| Formula | Space group | Functional | Remark | Magnetic moment per formula unit [μB] |
|---|---|---|---|---|
| PdCsBr<sub>3</sub> | P6<sub>3</sub>/mmc, hexagonal | r²SCAN+rVV10 | - | 0.00 |
| CoTiGe | P31m, trigonal | SCAN | another spin order may be lower | 0.85 |
| LaFeO3 | R-3c | r2SCAN meta-GGA | other calculations of this phase find no net moment | 4.89 |
| Ga<sub>3</sub>MnLa<sub>8</sub> | P6<sub>3</sub>mc, hexagonal | DFT (PBE) | - | 0.00 |
| BeTe (beryllium telluride) | Pnma, orthorhombic | HSE06+D3 | - | 0.00 |
| Al<sub>12</sub>LaO<sub>19</sub> | P6<sub>3</sub>mc, hexagonal | r2SCAN meta-GGA | - | 0.66 |
| Ba(IO<sub>3</sub>)<sub>2</sub> (barium iodate) | C2/c, monoclinic | r²SCANh | - | 0.00 |
| U<sub>2</sub>SbN<sub>2</sub> | I4/mmm, tetragonal | r²SCAN+rVV10 | - | 3.0 |
| Sr7Mn6O18(O2) | Amm2 | r2SCAN meta-GGA | - | 0.00 |
| Pt<sub>3</sub>P<sub>7</sub> | R-3, rhombohedral | r²SCAN+rVV10 | - | 0.00 |
| Li2MgHg | F-43m | r2SCAN meta-GGA | - | 0.00 |
| Mo2CrPdN | P4/mmm | AM05+SOC | - | 0.36 |
| MnP-type WP | Pnma | DFT (PBEsol) | - | 0.00 |
| AlRu<sub>3</sub> | Fm-3m, cubic | r2SCAN meta-GGA | another spin order may be lower | 2.56 |
| BeAu | Pm-3m, cubic | r2SCAN meta-GGA | - | 0.00 |
| Ca3Cd2As2Se2 | R-3m | r2SCAN meta-GGA | - | 0.00 |
| GaAg<sub>4</sub>Pt<sub>4</sub> | R-3m, rhombohedral | revTPSS | - | 0.00 |
| Al<sub>3</sub>ZrC<sub>3</sub> | P6<sub>3</sub>/mmc, hexagonal | r²SCAN+rVV10 | - | 0.00 |
| Al<sub>2</sub>Nb<sub>2</sub>HfC<sub>2</sub> | P-3m1, trigonal | r2SCAN meta-GGA | - | 0.00 |
| ZnGdCsTe<sub>3</sub> | P2<sub>1</sub>/m, monoclinic | PBE+U | - | 0.00 |
| InNb<sub>2</sub>TiB<sub>4</sub> | P-6m2, hexagonal | DFT (PBE) | - | 0.00 |
| Ta<sub>3</sub>GdO<sub>9</sub> | C2/m, monoclinic | r2SCAN meta-GGA | - | 0.00 |
| Mo<sub>4</sub>Gd<sub>2</sub>O<sub>15</sub> | P-1, triclinic | r2SCAN meta-GGA | the magnetic order is undecided | 0.00 |
| Na<sub>3</sub>MoO<sub>5</sub>H | Pnma, orthorhombic | HSE06 hybrid DFT | - | 0.00 |